Calculated properties

| Formula | Space group | Theory | Result |
|---|---|---|---|
| Pt₅In | Cmmm, no. 65 | r2SCAN | ⟨V_Bader⟩(Pt) 16.6 Å^3; ⟨V_Bader⟩(In) 12.5 Å^3 |
| PbCd₄Te₅ | Imm2, no. 44 | r2SCAN+rVV10 | ⟨V_Bader⟩(Pb) 35.3 Å^3; ⟨V_Bader⟩(Cd) 24.8 Å^3; ⟨V_Bader⟩(Te) 46.6 Å^3 |
| NiPdCu₃ | P-1, no. 2 | r2SCAN | ⟨V_Bader⟩(Ni) 11.4 Å^3; ⟨V_Bader⟩(Pd) 15.2 Å^3; ⟨V_Bader⟩(Cu) 11.1 Å^3 |
| Ag₃CuSe₂ | I4₁32, no. 214 | r2SCAN | ⟨V_Bader⟩(Ag) 19.0 Å^3; ⟨V_Bader⟩(Cu) 14.4 Å^3; ⟨V_Bader⟩(Se) 25.6 Å^3 |
| TiRuGa | I4mm, no. 107 | r2SCAN | ⟨V_Bader⟩(Ti) 9.8 Å^3; ⟨V_Bader⟩(Ru) 19.0 Å^3; ⟨V_Bader⟩(Ga) 14.9 Å^3 |
| Ni5Pd3 | P4/mmm | r2SCAN | ⟨V_Bader⟩(Ni) 10.9 Å^3; ⟨V_Bader⟩(Pd) 14.6 Å^3 |
| K₃PbIn₃Br₈ | R-3m, no. 166 | r2SCAN+rVV10 | ⟨V_Bader⟩(K) 22.0 Å^3; ⟨V_Bader⟩(Pb) 25.4 Å^3; ⟨V_Bader⟩(In) 32.4 Å^3; ⟨V_Bader⟩(Br) 42.8 Å^3 |
| Ba2SrBiO6 | P21/c | r2SCAN | ⟨V_Bader⟩(Ba) 24.6 Å^3; ⟨V_Bader⟩(Sr) 16.0 Å^3; ⟨V_Bader⟩(Bi) 12.3 Å^3; ⟨V_Bader⟩(O) 15.9 Å^3 |
| La₂Ir₃ZnSn₄ | P-4m2, no. 115 | r2SCAN | ⟨V_Bader⟩(La) 22.7 Å^3; ⟨V_Bader⟩(Ir) 26.2 Å^3; ⟨V_Bader⟩(Zn) 16.6 Å^3; ⟨V_Bader⟩(Sn) 20.6 Å^3 |
| RbTa2Se4 | C2/m | r2SCAN+rVV10 | ⟨V_Bader⟩(Rb) 28.2 Å^3; ⟨V_Bader⟩(Ta) 14.1 Å^3; ⟨V_Bader⟩(Se) 30.5 Å^3 |
| Y3RhPd2Sn3 | P-62m | r2SCAN | ⟨V_Bader⟩(Y) 15.5 Å^3; ⟨V_Bader⟩(Rh) 21.3 Å^3; ⟨V_Bader⟩(Pd) 25.6 Å^3; ⟨V_Bader⟩(Sn) 24.5 Å^3 |
| FeSc2SnO6 | P1 | r2SCAN+U | ⟨V_Bader⟩(Fe) 10.0 Å^3; ⟨V_Bader⟩(Sc) 8.5 Å^3; ⟨V_Bader⟩(Sn) 10.2 Å^3; ⟨V_Bader⟩(O) 13.3 Å^3 |
| Ba₄Bi₂P | C2/m, no. 12 | r2SCAN+rVV10 | ⟨V_Bader⟩(Ba) 31.7 Å^3; ⟨V_Bader⟩(Bi) 55.9 Å^3; ⟨V_Bader⟩(P) 41.8 Å^3 |
| LaCoIn₂ | Cmcm, no. 63 | r2SCAN | ⟨V_Bader⟩(La) 23.2 Å^3; ⟨V_Bader⟩(Co) 17.1 Å^3; ⟨V_Bader⟩(In) 23.8 Å^3 |
| W₂Mo | P-3m1, no. 164 | r2SCAN | ⟨V_Bader⟩(W) 16.3 Å^3; ⟨V_Bader⟩(Mo) 14.8 Å^3 |
| Rb2PtH2 | R-3m | r2SCAN+rVV10 | ⟨V_Bader⟩(Rb) 30.2 Å^3; ⟨V_Bader⟩(Pt) 38.9 Å^3; ⟨V_Bader⟩(H) 12.4 Å^3 |